Simulation summary

Q: What does DFT (LDA) give for CuAuSn8 (C222, no. 21)?
A: The unit cell volume (Z = 2) is 471.8 Å³ and the volume per atom is 23.59 Å³.

Task: estimate the DFT (r2SCAN) result for YSc4Al5 (P4/mmm, no. 123).
Answer: cell volume V 199.7 Å³ and number of atoms in the cell 10

Task: estimate the DFT (PBEsol) result for BaPdGe2 (R-3m, no. 166).
Answer: unit cell volume (hexagonal axes) 277.5 Å³, number of atoms in the cell 12 and volume per atom 23.13 Å³

Task: estimate the vdW-DF-C09 result for RbZnAuS2 (Cmme, no. 67).
Answer: unit cell volume 471.5 Å³ and number of formula units Z 4

Task: estimate the PET-OMat-S (machine-learned potential) result for AgCdHgAlS4 (Ama2, no. 40).
Answer: cell volume 776.0 Å³ and number of atoms in the cell 32

Task: estimate the rev-vdW-DF2 result for CuGa2Al(NH3)Se5 (Pmn21, no. 31).
Answer: volume of the conventional unit cell (Z = 2) 491.9 Å³

Q: What does DFT (LDA) give for TiNbC2 (R-3m, no. 166)?
A: The volume of the unit cell (hexagonal axes, Z = 3) is 124.2 Å³.

Q: What does DFT (r2SCAN) give for BaCaPb (Pnma, no. 62)?
A: The unit cell volume (Z = 4) is 467.2 Å³.

Q: What does DFT (r2SCAN) give for VPd5Se (P4/mmm, no. 123)?
A: The cell volume V (7 atoms) is 111.8 Å³.

Q: What does r²SCAN+SOC give for ordered Ta0.5Nb0.5 (Pmm2, no. 25)?
A: The conventional cell volume (8 atoms) is 144.2 Å³.

Q: What does DFT (r2SCAN) give for In15SnO24 (C2, no. 5)?
A: The cell volume is 1054 Å³ and the number of atoms in the cell is 80.

Q: What does DFT (r2SCAN) give for ordered Ba0.5Sr0.5Ag (Amm2, no. 38)?
A: The volume of the unit cell is 272.8 Å³ and the number of atoms in the cell is 8.

Task: estimate the DFT (PBEsol) result for Y2Co12Ni5 (Cm).
Answer: unit cell volume 460.2 Å³ and number of atoms in the cell 38

Q: What does PBE+D3(BJ) give for WGe2 (I4/mmm)?
A: The unit cell volume is 89.82 Å³ and the number of atoms in the cell is 6.

Task: estimate the hybrid DFT (HSE06) result for beta-dichromium nitride (P-31m, no. 162).
Answer: cell volume V (Z = 3) 82.98 Å³

Task: estimate the DFT (LDA) result for TiTaSi4 (Pm).
Answer: unit cell volume (Z = 1) 84.33 Å³

Task: estimate the SevenNet-l3i5 (machine-learned potential) result for Ni2CuIn5 (Imm2, no. 44).
Answer: unit cell volume 327.7 Å³, number of atoms in the cell 16 and volume per atom 20.48 Å³

Task: estimate the AM05 result for PdCu3 (Cmcm, no. 63).
Answer: volume of the conventional unit cell (16 atoms) 196.2 Å³

Q: What does DFT (r2SCAN) give for Sc2SbO2 (I4/mmm, no. 139)?
A: The unit cell volume (Z = 2) is 166.4 Å³.

Q: What does AM05 give for Mg3V2O8 (magnesium orthovanadate) (R-3m, no. 166)?
A: The cell volume (hexagonal axes, Z = 3) is 430.3 Å³ and the volume per atom is 11.03 Å³.

Task: estimate the DFT (LDA) result for Nb2Ru (I4/mcm, no. 140).
Answer: unit-cell volume 197.9 Å³ and number of atoms in the cell 12

Q: What does PET-MAD-S 1.6 (machine-learned potential) give for Si2CGe (Pmn21)?
A: The unit cell volume (Z = 2) is 117.9 Å³.

Task: estimate the DFT (r2SCAN) result for Ti2W3 (R-3m, no. 166).
Answer: cell volume V (hexagonal axes, 15 atoms) 239.1 Å³

Q: What does AM05 give for LiMgPtPb (F-43m, no. 216)?
A: The cell volume V is 282.9 Å³ and the number of atoms in the cell is 16.